Crystal  Symmetry  Case  Method  Calculated gap between the highest occupied and lowest unoccupied levels [eV]
ZrTe  -  Br substituting for Te in a sheet, 1 in 18  r²SCAN  0.000
orthorhombic barium tin oxide (Ba$_3$SnO)  Imma  -  BEEF-vdW  0.000